Simulation summary

[r2SCAN+rVV10] NaGaBrCl3 in Cm: volume of the unit cell (Z = 2) = 324.4 Å³
[DFT-HSE06] tungsten(III) fluoride in R-3c, no. 167: unit cell volume (hexagonal axes, 24 atoms) = 376.3 Å³